DFT results

Calculations on Ca₇SeCl₁₂ (R3̄, #148) with r²SCAN+rVV10 shifted to the HSE06 gap yield a long-wavelength refractive index of 1.69, an electronic dielectric constant of 2.84, a refractive index at a wavelength of 589 nm of 1.71, a zero-frequency electronic birefringence Δn(0) of 0.006, a birefringence Δn at 589 nm of 0.007 and an Abbe's number of 39.